DFT results

MnNiIrAl (F4̄3m, cubic) by DFT-r2SCAN => lightness (L*) 77, a* (CIELAB colour) 1, CIE 1976 b* coordinate 9, metric chroma C*_ab 10
CsCa(N₃)₃·H₂O (P1̄, triclinic), mobile electrons by r2SCAN with spin–orbit coupling => Seebeck coefficient at 600 K and a carrier concentration of 1e+18 cm⁻³ -695 uV/K, Seebeck coefficient at 600 K and a carrier concentration of 1e+19 cm⁻³ -496 uV/K, Seebeck coefficient at 600 K and a carrier concentration of 1e+20 cm⁻³ -297 uV/K, Seebeck coefficient at 600 K and a carrier concentration of 1e+21 cm⁻³ -96 uV/K
Ca₇VN₆ (Pbcn, orthorhombic) by DFT-r2SCAN => ΔE_hull 83 meV atom⁻¹, crystal binding energy relative to isolated atoms 4.55 eV atom⁻¹, mass density 3.11 g/cc
Lu(CH₃ON)₂(HCO₂)₃ (C2, monoclinic) by DFT-r2SCAN => low-frequency dielectric constant 6.2
BaY₂(O₂)F₆ (C2/m, monoclinic) by r2SCAN+rVV10 => formation energy per atom -3.90 eV atom⁻¹
Pd₁₃Ge₂ (P1̄, triclinic) by DFT-r2SCAN => formation energy per atom -0.22 eV atom⁻¹
CaPtN (P4₂/mmc, tetragonal), under biaxial strain of +3% in the (110) plane by DFT-HSE06 => calculated band-gap energy 0.00 eV
Mn3CrCoGe3 (P6322) by DFT-PBEsol => mass density 7.957 g/cc, mean nearest-neighbour (NN) spacing 2.420 Å, unit cell dimension a 7.010 Å, unit cell dimension c 4.842 Å, mean distance between the chromium site and the 8 closest atoms 2.457 Å
1T-TaS₂(0001) slab by vdW-DF-cx => E_surf 0.22 J m-2
ordered MgS₀.₅Se₀.₅ (R3̄m, rhombohedral), under biaxial strain of -1% in the (0001) plane by BEEF-vdW => V/N 19.2 A^3/atom
4H-AlN, Mg_Al, Wyckoff site 2a, (x, y, z) = (0, 0, 0), atomic chemical potentials minimizing the defect formation energy by r2SCAN with HSE06 band edges (remark: further charges may be stable) => formation energy with the Fermi level at midgap 0.77 eV
Sr₂ScAlSe₅ (Cmc2₁, orthorhombic) by r2SCAN with spin–orbit coupling => σ_aa/τ at zero doping and T = 900 K 0.00015 ×10¹⁸ per Ω m s, b-axis electrical conductivity per relaxation time σ/τ of the undoped material at 900 K 4.2e-05 ×10¹⁸ per Ω m s, intrinsic σ/τ along c at 900 K 6.3e-05 ×10¹⁸ per Ω m s
SrAuAl₆ (P4/mmm, tetragonal) by DFT-r2SCAN => V/N 20.4 A^3/atom
ZrCoSi (Pnma) by DFT-r2SCAN (remark: metallic, and in good metals electrons carry most of the heat) => K/μ 1.72, longitudinal sound velocity 6.63 km s⁻¹, transverse sound velocity 3.79 km s⁻¹, average elastic wave velocity v_m 4.21 km s⁻¹, Debye temp. 511 K, minimum phonon thermal conductivity 1.3 W m-1 K-1
CsMgPdF₅ (Imma, orthorhombic) by DFT-r2SCAN => EFG tensor eigenvalue V_zz for Cs 8.56 ×10²¹ V/m², quadrupole asymmetry parameter for cesium 0.34, Cs quadrupolar coupling constant C_Q (absolute value) 0.710 MHz, highest nuclear quadrupole resonance frequency of cesium 0.150 MHz, EFG tensor eigenvalue V_zz for Mg -0.67 ×10²¹ V/m², quadrupole asymmetry parameter for magnesium 0.44
BiAl2S4 (P4/nnc) by a fit to the RPA's screening (on r2SCAN's bands) => inverse screening length μ 1.18 Å⁻¹
BaAl₄Se₇(010) slab (Pc, monoclinic), outermost layer Se (out of 3 Se), subsurface Se by r2SCAN+rVV10 => displacement of surface selenium atoms away from the middle of the slab 0.21 Å
Ag₂CuPO₄ (P1, triclinic) by DFT-r2SCAN => index of refraction (polarization at polar angle 46° from z, azimuth −145° from x) 2.124, index of refraction (polarization at polar angle 52° from z, azimuth 74° from x) 2.186, index of refraction (polarization at polar angle 69° from z, azimuth −33° from x) 2.274
Y₂UPuO₈ (Pmmm, orthorhombic) by DFT-r2SCAN => formation energy per atom -3.69 eV atom⁻¹
AlSe, sheet, +1% biaxial strain in its plane by GLLB-SC => calculated band-gap energy 3.33 eV
K₄UNb₃O₁₂ (Im3̄m, cubic) by r2SCAN+U => 3p-projected electron count per K site in the occupied bands 5.9, band center ε_3p − E_VBM of occupied K states -12.24 eV, 6d-projected electron count per U site in the occupied bands 1.6, band center ε_6d − E_VBM of occupied U states -4.16 eV, 5f-projected electron count per U site in the occupied bands 2.6, band center ε_5f − E_VBM of occupied U states -1.73 eV
CuC₄ONH₇Cl (C2/m, monoclinic), mobile holes (h⁺) by r2SCAN with spin–orbit coupling (remark: The holes are so heavy that they may hop rather than move in bands, which the calculation assumes) => Seebeck coefficient at 300 K and a carrier concentration of 1e+18 cm⁻³ 763 uV/K, Seebeck coefficient at 300 K and a carrier concentration of 1e+19 cm⁻³ 564 uV/K, Seebeck coefficient at 300 K and a carrier concentration of 1e+20 cm⁻³ 365 uV/K, Seebeck coefficient at 300 K and a carrier concentration of 1e+21 cm⁻³ 160 uV/K
Cu₃Nb₂O₈ (P1̄, triclinic), Cl_O (site 3 of 4), 12.5% Cl doping by DFT-r2SCAN (remark: not the ground state) => net spin magnetization integrated over the cell 2 Bohr magnetons, largest single-site spin moment (m_max) 0.595 Bohr magnetons
Nb4VMo3 (Pmmm) by DFT-r2SCAN => G 69.9 GPa, Young's modulus 187 GPa, Poisson ratio 0.34, mass density 8.91 g/cc, bulk modulus under hydrostatic loading 196 GPa, universal elastic anisotropy index 0.62
Na₂ScCoO₄ (P2/m, monoclinic) by MACE-MPA-0 (machine-learned potential) => lowest ω_opt(Γ) (< 0 if imaginary) 74.21 cm⁻¹
ordered Al₂Te₂.₅S₀.₅ (Cm, monoclinic) by DFT-PBEsol => harmonic mean of the directional hole effective masses 0.336 mₑ, mixing enthalpy with respect to I41md Al₂S₃ and I41md Al₂Te₃ -5.441 meV atom⁻¹
AlSb (F-43m) by derived from diffusion Monte Carlo on cohesion (with LDA's fixed nodes) and from the RPA on formation and cohesion (on r2SCAN's orbitals) => cohesive-energy deficit in the random-phase approximation (RPA) 0.05 eV atom⁻¹
Y4TaN5 (I4) by DFT-r2SCAN (remark: metallic, and in good metals electrons carry most of the heat) => carrier thermal conductivity at 300 K according to the Wiedemann–Franz law 27 W m-1 K-1, K/μ 1.29, longitudinal sound velocity 6.80 km s⁻¹, transverse sound velocity 4.20 km s⁻¹, average elastic wave velocity v_m 4.63 km s⁻¹, Debye temp. 576 K, minimum phonon thermal conductivity 1.5 W m-1 K-1
YbZn2 (Imma), (011) surface by DFT-r2SCAN (remark: on (011), C next to Yb, H to Yb and Zn) => dissociation barrier of adsorbed CH₄ (r2SCAN) 1.32 eV, r2SCAN activation energy for CH₄ dissociation from the gas phase 1.104 eV, energy of the CH₄ dissociation transition state with the r2SCAN functional 1.10 eV
Mn₃As₂ (C2/m, monoclinic) by DFT-r2SCAN (remark: the magnetic order is undecided) => net spin moment 0.00 μB per atom
CoSbSe (P2/m, monoclinic) by DFT-r2SCAN => Fermi-level DOS including spin-orbit effects 0.44 per eV per atom
Y₄GePSe₂ (P2/m, monoclinic) by DFT-r2SCAN => V/N 24.2 A^3/atom